TlAuCl2 (space group I4/mcm, #140) was studied in r2SCAN+rVV10, where its unit cell volume (16 atoms) equals 429.1 Å³.
Ni6SiTe2 (space group I4mm, #107) was studied in DFT-PBEsol, where its unit cell volume equals 248.4 Å³ and its number of formula units Z equals 2.
Within SCAN, euclase (BeAlSiO4(OH)) is found to have a unit cell volume of 310.0 Å³, a number of formula units Z of 4 and a volume per atom of 8.610 Å³.
Sb3Se2 (space group R-3m) was studied in DFT-PBEsol, where its unit cell volume (hexagonal axes, Z = 3) equals 403.8 Å³ and its volume per atom equals 26.92 Å³.
C17H16Cl2FePdS2 (space group P-1, #2) was studied in r2SCAN+rVV10, where its unit cell volume (Z = 2) equals 840.8 Å³.
Ti2Se5 (space group R-3m, #166) was studied in r2SCAN+rVV10, where its unit cell volume (hexagonal axes) equals 461.4 Å³ and its number of atoms in the cell equals 21.
Within DFT (r2SCAN), Sr2PrSbO6 (space group Fm-3m) is found to have a unit cell volume (40 atoms) of 621.6 Å³.
La3Sb2S (space group P-3m1, #164) was studied in r2SCAN+rVV10, where its unit cell volume (Z = 1) equals 188.6 Å³.
Cd3PbS2Te2 (space group R3m, #160) was studied in HISS+SOC, where its unit cell volume (hexagonal axes, Z = 3) equals 759.6 Å³ and its volume per atom equals 31.65 Å³.
Within MACE-MPA-0 (machine-learned potential), Cd2Hg3STe4 (space group Cm, #8) is found to have a unit cell volume (20 atoms) of 695.7 Å³.
Fe2Ga2S5 (space group P6_3/mmc, #194) was studied in rev-vdW-DF2, where its unit cell volume (Z = 2) equals 307.9 Å³.
SiC (silicon carbide) (space group Imm2, #44) was studied in GFN1-xTB (tight binding), where its unit cell volume equals 97.06 Å³, its number of formula units Z equals 4 and its volume per atom equals 12.13 Å³.
L12 TiCo3 (space group Pm-3m) was studied in PET-OMat-S (machine-learned potential), where its unit cell volume (Z = 1) equals 45.64 Å³.
Within DFT (r2SCAN), SrInSn4 (space group Immm, #71) is found to have a unit cell volume of 354.1 Å³, a number of formula units Z of 2 and a volume per atom of 29.51 Å³.
Ir2S3 (iridium(III) sulfide) (space group Pbcn, #60) was studied in rVV10, where its unit cell volume (20 atoms) equals 331.2 Å³.
Within DFT (r2SCAN), LiEuAs (space group Pnma) is found to have a unit cell volume (Z = 4) of 262.8 Å³ and a volume per atom of 21.90 Å³.
TiW (space group Pm-3m, #221) was studied in DFT (r2SCAN), where its unit cell volume (2 atoms) equals 31.83 Å³ and its volume per atom equals 15.92 Å³.
delta-titanium nitride was studied in DFT-PBE, where its unit cell volume equals 76.88 Å³ and its number of formula units Z equals 4.
Within PBEsol+D3, Sb2O3 (antimony trioxide) (space group Fdd2, #43) (remark: doubtful: it relaxed to a cell whose proportions differ from the given one's by over 8%) is found to have a unit cell volume of 759.2 Å³ and a number of formula units Z of 8.
Within DFT (LDA), Sc3Pd2Zn3Si (space group P-62m, #189) is found to have a unit cell volume (Z = 1) of 144.8 Å³.
BaCa2Br6 (space group Pbcn) was studied in r2SCAN+rVV10, where its unit cell volume equals 1215 Å³ and its number of atoms in the cell equals 36.
AgAs3 (space group R-3m, #166) was studied in optB88-vdW, where its unit cell volume (hexagonal axes, 12 atoms) equals 250.5 Å³ and its volume per atom equals 20.88 Å³.
Within MACE-MPA-0 (machine-learned potential), Mg2ScTaO6 (space group R3, #146) is found to have a unit cell volume (hexagonal axes, Z = 3) of 340.4 Å³.
Within DFT-PBEsol, GeO2 (germanium dioxide) (space group Ima2, #46) is found to have a unit cell volume (24 atoms) of 460.7 Å³.